First-principles data

Ti6Sn3C4 [P-6m2]
functional: r2SCAN
conventional cell volume: 184.9 Å³
number of formula units Z: 1

Ti6FeTeS [P-6]
functional: PBEsol
cell volume: 138.0 Å³
number of atoms in the cell: 9